Computed values

According to r2SCAN, Rh₆WZr (P4/mmm, No. 123) has an elastic constant (C11) of 478 GPa, an elastic constant (C12) of 119 GPa, an elastic constant (C13) of 193 GPa, an elastic constant (C33) of 432 GPa, an elastic constant (C44) of 190 GPa and an elastic constant (C66) of 114 GPa.
At the r2SCAN level, KBaAmO4 (I4mm) (remark: One compound that might be among its lowest competing phases, Ba17Am11O42 (structure by analogy, space group P-1, with 70 atoms in its primitive cell), went uncalculated, so the energy above the hull may be too low) shows an energy above hull of 0.0 meV/atom.
At the DD-r²SCANH with spin-orbit coupling level, Zr₃Ba₄O₁₀ (I4/mmm, No. 139) shows an excess of the least direct gap over the band gap by DD-r2SCANH of 0.16 eV.
At the r2SCAN level, Pt₂Ca₃As₃ (Cmcm, No. 63) shows a states at the Fermi level per eV per atom of its element (Ca 3d) of 0.13, a states at the Fermi level per eV per atom of its element (Pt 5d) of 0.24, a states at the Fermi level per eV per atom of its element (As 4s) of 0.008 and a states at the Fermi level per eV per atom of its element (As 4p) of 0.30.
According to r2SCAN, the (110) facet of Al₈Cr₄Lu (I4/mmm, No. 139) (top layer 2 Al, then 2 Al and LuCr₂) has a work function of 4.60 eV.
At the r²SCAN+U level, V₂O₃ (P1, No. 1) shows a nearest neighbours (V–O) of 1.90 Å.
At the r²SCAN+rVV10 level, C24H30N6O6S4 (P-1) shows an electrons per atom (filled shells, N 2p) of 4.2, a band centre from the valence band top (filled shells, N 2p) of -6.02 eV, an electrons per atom (filled shells, S 3p) of 2.6 and a band centre from the valence band top (filled shells, S 3p) of -4.63 eV.
At the r2SCAN level, NbBa₂N₃ (C2/c, No. 15) (at 600 K) shows a lattice thermal conductivity (a) of 1.4 W/(m K), a lattice thermal conductivity (b) of 0.97 W/(m K) and a lattice thermal conductivity (c) of 1.1 W/(m K).
At the r²SCAN+rVV10 level, the (105) facet of Ru₂ThGe₂ (I4/mmm, No. 139) shows a work function of 3.79 eV.
According to MACE-MPA-0 (machine-learned potential), GaCo₃Ti₂ (R3̄m, No. 166) has a shear modulus (Hill average) of 65.65 GPa, a Young's modulus (Hill average) of 175.6 GPa, an elastic constant C11 of 298.3 GPa, an elastic constant C12 of 129.0 GPa, an elastic constant C13 of 126.7 GPa and an elastic constant C33 of 264.0 GPa.
At the r2SCAN level, Ca and Sr on each other's sites in Sr6CaZr(BO3)6 (R-3) (charge: 0) shows an energy to exchange two nearby atoms of 0.46 eV.
According to r²SCAN+rVV10, Y6Bi5Te (C2/m) has a bulk modulus of 62 GPa.